Calculated properties

compound & space group & experiment & functional & remark & result \\
\hline
AlB2-type magnesium diboride & - & Debye temperature 965 K (polycrystal, calorimetric) & RPBE & - & longitudinal sound speed c$_l$ 10.7 km/s; shear sound velocity 6.65 km/s; Debye temperature (Θ$_D$) 991 K \\
KTl2USe4 & P2/m, no. 10 & - & r²SCAN+rVV10 & - & ΔH$_f$ -1.04 eV atom⁻¹ \\
a-As$_{17}$Sb$_{24}$Te$_8$Se$_{51}$ (at.%) & - & - & r²SCAN+rVV10 & a learned potential made the glass; this method failed its lab check; its conductivities tend to be low & thermal conductivity at room temperature from Allen-Feldman theory 0.156 W/m·K; thermal diffusivity at room temperature 0.119 mm²/s \\
omega-zirconium & - & - & DFT (r2SCAN) & - & unscreened free-carrier plasma energy ħω_p 3.95 eV; lowest plasmon energy 9.12 eV; α$_s$ (opaque sample) 40 %; T$_{vis}$ of a 10 nm film 17 %; hyperbolic bandwidth 0.00 eV; average interband ε₂ between 800 and 2500 nm 41 \\